When ZnBeGe2N4 in Pmn2_1, No. 31 (element: Ge) is calculated with r2SCAN+rVV10, harmonic, the band-edge frequency ratio f_upper/f_lower of the first phononic bandgap calculated with r2SCAN (1 if no gap exists) is 1.27, the phonon zero-point energy computed with the r2SCAN functional is 89.6 meV atom⁻¹, the harmonic vibrational entropy at 298 K from r2SCAN is 106.4 J/(mol K), the centroid of the Ge-projected phonon DOS calculated with r2SCAN is 285 1/cm, the Ge-sublattice mean force constant at the r2SCAN level is 454 N/m and the r2SCAN rms vibrational amplitude of Ge per Cartesian direction at 0 K is 0.0322 angstrom.
When Rb2K2MgP2 in R-3m, No. 166 (element: K) is calculated with r2SCAN+rVV10, harmonic, the band-edge frequency ratio f_upper/f_lower of the first phononic bandgap calculated with r2SCAN (1 if no gap exists) is 1.55, the phonon zero-point energy computed with the r2SCAN functional is 23.7 meV atom⁻¹, the harmonic vibrational entropy at 298 K from r2SCAN is 301.7 J/(mol K), the centroid of the K-projected phonon DOS calculated with r2SCAN is 94 1/cm, the K-sublattice mean force constant at the r2SCAN level is 24 N/m and the r2SCAN rms vibrational amplitude of K per Cartesian direction at 0 K is 0.0754 angstrom.